DFT results

With r²SCAN+D4, we obtain for AgBiSeS (space group No. 31) a theoretical Eg of 0.7 eV.